DFT results

La4SbSe2Si (space group P2/m, No. 10) was studied in r²SCAN+rVV10, where its energy above the hull (EAH) equals 32 meV atom⁻¹, its energy of cohesion equals 5.48 eV per atom, its DOS at E_F equals 0.29 per eV per atom, its bare linear specific-heat coefficient γ_b equals 5.52 mJ/(mol K²), its mass per unit volume equals 5.86 g/cm^3 and its energy of formation including the spin-orbit interaction equals -1.735 eV per atom.
AlAsIn2Se3 (space group Cm, No. 8) was studied in r²SCAN+rVV10, where its vibrational entropy at 50 K equals 43.4 J/(mol K), its vibrational entropy at 100 K equals 104.3 J/(mol K), its vibrational entropy at 200 K equals 196.7 J/(mol K), its vibrational entropy at 298 K equals 259.7 J/(mol K), its vibrational entropy at 600 K equals 377.3 J/(mol K) and its vibrational entropy at 1000 K equals 465.5 J/(mol K).